Computed values

| crystal | symmetry | system | method | remark | result |
|---|---|---|---|---|---|
| Ti3Sn | Pm-3m | +1.6% biaxial strain in the (001) plane, other dimensions held | PBEsol | - | DOS within ~0.2 eV of EF 1.504 states/eV per atom; mean Fermi velocity ⟨vF⟩ 1.955 10⁵ m/s; strain energy Es 6.810 meV per atom; average of the two in-plane principal stresses (tension taken as positive) 3.771 GPa |
| SrZn2Sb2 | Pnma | - | r2SCAN+rVV10 | - | principal EFG component Vzz at the Sr site 1.96 ×10²¹ V/m²; (Vxx − Vyy)/Vzz at the Sr site 0.76; Sr quadrupolar coupling constant CQ (absolute value) 14.5 MHz; highest Sr NQR frequency 2.30 MHz |
| monoclinic Zn2Sr3Sb4 | #12 | - | r2SCAN+rVV10 | - | Sr-4d N(EF) per eV per Sr atom 0.081; Zn-3d N(EF) per eV per Zn atom 0.003; Sb-5s N(EF) per eV per Sb atom 0.010; Sb-5p N(EF) per eV per Sb atom 0.15 |
| monoclinic Ca2NaSbBr8 | #10 | - | r2SCAN+rVV10 shifted to the HSE06 gap | - | index of refraction at 589 nm along a principal axis tilted 26° from a 2.11; b-axis refractive index at 589 nm 2.13; principal index of refraction at λ = 589 nm with vibration direction 26° from c 2.13 |
| substitutional Sc impurity (Ga or In site) at the In0.5Ga0.5P/GaAs(001) interface | - | 1.56×10¹⁴/cm² | HSE06 | - | energy at the Ga site in bulk GaAs relative to the main interface site 0.37 eV; ΔE vs. main interface site (Ga site, In0.5Ga0.5P atomic layer 1) 0.00 eV; energy at the Ga site in bulk In0.5Ga0.5P relative to the main interface site -0.13 eV |
| V3Mn2Fe | P4/mmm | - | r2SCAN | - | CIE 1976 lightness 75; CIELAB a* 0.00; CIELAB b* 0.00; colour coordinate C* (CIELAB) 0.00 |
| zinc monoxide (ZnO) | - | N(O)-Ag(Zn) associate | HSE06 | the host may rearrange around N_O(+3) | pairing energy (Ag(Zn)⁰ + N(O)³⁺ -> (Ag(Zn)–N(O))³⁺, positive means attraction) 1.57 eV |
| SiO2(001) (I-42d)/Pr2O3(100) (Ia-3) | - | - | r2SCAN+rVV10 | - | work of separation 2.21 J m⁻²; shortest interatomic distance across the interface 1.58 Å; interface dipole barrier 3.54 eV |
| VW2Mo | Immm | - | r2SCAN | - | interband contribution to ε2 at 0.5 eV 34; interband contribution to ε2 at 0.75 eV 32; interband contribution to ε2 at 1 eV 38; interband contribution to ε2 at 1.25 eV 38; interband contribution to ε2 at 1.5 eV 33; interband contribution to ε2 at 2 eV 25 |
| Tl3TmY2Te6 | C2/m | - | r2SCAN+rVV10 | 4f levels left out | hull distance 0.0 meV per atom; density 7.06 g/cc; ΔEf with SOC -1.195 eV atom⁻¹ |
| rhombohedral ordered Cd0.5Hg0.5O | #166 | - | r2SCAN | - | wavenumber of the lowest-lying optical phonon at the Brillouin zone centre (negative if imaginary) 85.05 1/cm |
| Y2InN | Cmcm | (001) surface, 9.6 Å film | r2SCAN | - | workfunction 3.01 eV |